DFT results

According to DD-RSH-CAM, Mg3AsBr3 in Pm, monoclinic has a calculated band-gap energy of 3.47 eV.
At the AM05 level, Al$_{3}$GaN$_{3}$As in Pm (+1.6% [100] uniaxial strain) shows a calculated band-gap energy of 0.00 eV.